Computed values

antiperovskite Ca3SnO (space group Pm-3m), (210) surface, ending in half a plane of CaSn over Ca2O, from the bulk band edges by r2SCAN meta-GGA → surface ionization energy 2.90 eV
C18H12CuKN2O2 (space group P-1, triclinic), (010) face, H termination above H (out of CH), half a plane of H, C, half a plane of C, C (out of C2H), half a plane of C, half a plane of C, H, CH (out of C2H), half a plane of C, H, N, half a plane of H, C (out of CH), H, 2 C, C and H, from the bulk band edges by r2SCAN+rVV10 → surface ionization energy 3.66 eV
layered perovskite NaYTiO4 (space group Pbcm, orthorhombic), (211) face, O (out of Na2O) termination above 2 Na (out of Na2O) and 2 O, from the bulk band edges by HSE06 hybrid DFT → surface ionization energy 6.75 eV
Rb2AgCl3 (space group Pnma, orthorhombic), (100) face, Rb termination above Cl (out of AgCl), Rb, Cl, Ag (out of AgCl) and Cl, from the bulk band edges by r2SCAN+rVV10 → surface ionization energy 4.38 eV